Computed values

Compound	Symmetry	Functional	Unit cell volume [Å³]	Number of formula units Z	Volume per atom [Å³]
Fe2NiPd9	P4/mmm	DFT-r2SCAN	171.2	1	14.27